hexagonal N3 P1 Sc2 Ti2 (P6_3/mmc) was studied in DFT (PBEsol), where its formation energy equals -1.80 eV per atom. FeCo3Pd (P21/m) was studied in MACE-MPA-0 (machine-learned potential), where its formation energy equals 0.04 eV per atom. rhombohedral Ca1 Hf1 N2 (R-3m) was studied in PET-MAD-S 1.6 (machine-learned potential), where its formation energy equals -1.85 eV per atom. Within PET-OMat-S (machine-learned potential), trigonal Fe7 Ni2 (P-3m1) is found to have a formation energy of 0.03 eV per atom. tetragonal Mg1 Sc1 Sn1 (I4/mmm) was studied in r2SCAN meta-GGA, where its formation energy equals -0.53 eV per atom. Within PBE+D3, cubic Br1 Na1 O3 (P2_13) is found to have a formation energy of -0.63 eV per atom. In the lab, Br1 Na1 O3 (P213) shows a formation enthalpy of -342.8 kJ/mol, or -0.7106 eV/atom. Within PET-MAD-S 1.6 (machine-learned potential), triclinic As3 Ba4 I3 Ra2 (P-1) is found to have a formation energy of -1.78 eV per atom. Hf3PtSe8 (P-1) (P-1 order) was studied in BEEF-vdW (remark: doubtful: it includes the strain energy of another functional's geometry), where its formation energy equals -1.01 eV per atom. Within r2SCAN meta-GGA, orthorhombic Au1 Cu1 Mg1 O2 (Amm2) is found to have a formation energy of -1.45 eV per atom. tetragonal Ru2 Si1 V1 (P4/mmm) was studied in SCAN+rVV10, where its formation energy equals -0.64 eV per atom. Sc2PtRh7In6 (Pm) was studied in PET-OMat-S (machine-learned potential), where its formation energy equals -0.62 eV per atom. Within r2SCAN meta-GGA, La2Ta2C3 (C2/m) is found to have a formation energy of -0.46 eV per atom.